DFT results

PW91 predicts that TiPtSi (space group F-43m) (ε_biax = -1.6% in the (001) plane) has a strain-induced change in total energy of 5.791 meV/atom and a half-trace of the in-plane stress tensor (compression negative) of -3.187 GPa.

r2SCAN predicts that Zr5Ge3B (space group P-1) has a volume per atom of 18.3 Å³ per atom.

r2SCAN+U gives CoAlVO5 (space group C2/c) a theoretical density of 4.02 g/cm³.

r2SCAN gives Pb(AsF6)F (space group P-1) a theoretical density of 5.80 g/cm³, a decomposition energy ΔE_d (compound minus competing phases) of -116 meV/atom and an E_coh of 3.76 eV atom⁻¹.